Simulation summary

Within HSE06 with spin–orbit coupling, electrons in rubidium cobalticyanide in #14 (remark: The electrons are so heavy that they may hop rather than move in bands, which the calculation assumes) is found to have a largest ratio of power factor to scattering time at 300 K of 2.5 ×10¹⁰ W/(m K² s), a largest ratio of power factor to scattering time at 600 K of 1.9 ×10¹⁰ W/(m K² s) and a largest ratio of power factor to scattering time at 900 K of 2.2 ×10¹⁰ W/(m K² s).

Ag₃PtF₈ in #21 was studied in r2SCAN, where its orbital-resolved DOS at E_F for Ag 4d (eV⁻¹ per Ag atom) equals 1.15, its orbital-resolved DOS at E_F for Pt 5d (eV⁻¹ per Pt atom) equals 0.14 and its orbital-resolved DOS at E_F for F 2p (eV⁻¹ per F atom) equals 0.23.

Within MACE-MPA-0 (machine-learned potential), TaMoCu₃Ni₃ in #187 (superlattice, 1/1 stacking) is found to have a heat of formation of 0.05 eV atom⁻¹.

Within B1WC, RbLiMoO4 in P63 is found to have an average volume per atom of 17.9 Å3/atom.

Within PBEsol, HfVCSi in Pmn21 is found to have a heat of formation of -0.46 eV atom⁻¹.

Within r2SCAN+U, the (10-12) surface of Mg2Mo3O8 in P63mc (remark: may be polar) is found to have an E_surf of 1.51 J/m2.

Within HSE06, a (110)-oriented surface of TaCoCuAl in #99 (film thickness 9.9 Å) is found to have a workfunction of 4.43 eV.

Within HSE06, BaTa₂F₁₁ in #72 is found to have a calculated E_g (one spin channel) of 8.05 eV.

Within r2SCAN with HSE06 band edges, a vacancy on the Sc sublattice in YSc₃Se₆ in #11 (2e site at (0.17, 0.25, 0.6), most favorable growth conditions for the defect) (remark: further charges may be stable) is found to have a defect formation energy with E_F halfway between the VBM and CBM of 0.82 eV.

Within HSE06, Nb vacancy in Li3NbO4 in P2/c is found to have a (+1/0) thermodynamic transition level above the valence band edge of 1.36 eV, a (+1/0) thermodynamic transition level below the conduction band edge of 4.12 eV, a (0/-1) thermodynamic transition level above the valence band edge of 1.95 eV, a (0/-1) thermodynamic transition level below the conduction band edge of 3.53 eV, a (-1/-2) thermodynamic transition level above the valence band edge of 2.39 eV and a (-1/-2) thermodynamic transition level below the conduction band edge of 3.09 eV.

Within r2SCAN+rVV10, CsDyTe4 in P4/nbm (remark: 4f levels left out) is found to have an energy above the hull (EAH) of 0.0 meV atom⁻¹, a mass per unit volume of 6.09 g/cm^3 and a SOC-corrected formation energy of -1.119 eV atom⁻¹.

Within r2SCAN, CaYPd2In4 in Amm2 is found to have a hyperbolic bandwidth of 0.00 eV and a mean ε2 over 800–2500 nm (interband only, no Drude term) of 31.

Within r2SCAN+rVV10, a self-trapped hole in LiCaYBr6 in P-31c is found to have an energy gain of the trapped state over the delocalized state of 0.63 eV, a trap level above the valence band edge of 1.86 eV and a lattice deformation energy of 1.23 eV.

Within r2SCAN, Sc2Zn3Ge3 in Pmmm is found to have an orbital-resolved DOS at E_F for Sc 3d (eV⁻¹ per Sc atom) of 0.59, an orbital-resolved DOS at E_F for Zn 3d (eV⁻¹ per Zn atom) of 0.009, an orbital-resolved DOS at E_F for Ge 4s (eV⁻¹ per Ge atom) of 0.047 and an orbital-resolved DOS at E_F for Ge 4p (eV⁻¹ per Ge atom) of 0.23.

Fm3̄m PbS(100)/F4̄3m InP(100) was studied in r2SCAN+rVV10 with HSE06 band edges, where its hole barrier from PbS into InP equals 0.232 eV and its electron barrier from InP into PbS equals -0.707 eV.

Within DD-RSH-CAM, an interstitial H atom in CsSnSe₃ in #2 (remark: further charges may be stable) is found to have a (+1/-1) thermodynamic transition level above the valence band edge of 2.11 eV and a (+1/-1) thermodynamic transition level below the conduction band edge of 0.34 eV.

LaIrAsO in #129 was studied in r2SCAN, where its C11 equals 230 GPa, its C12 equals 90.5 GPa, its C13 equals 74.2 GPa, its C33 equals 126 GPa, its C44 equals 51.7 GPa and its C66 equals 93.6 GPa.

ordered GaAs₀.₂₅P₀.₇₅ in #38 was studied in r2SCAN+rVV10, where its shear modulus μ equals 55 GPa and its Young modulus equals 136 GPa.

Ba₂SrWO₆ in #225 was studied in r2SCAN, where its mass per unit volume equals 6.68 g/cm^3, its energy relative to the most stable decomposition products equals 23 meV atom⁻¹ and its energy of cohesion equals 6.06 eV atom⁻¹.

Within PBEsol, cubic niobium stannide is found to have a total magnetic moment per atom of 0.00 Bohr magnetons per atom.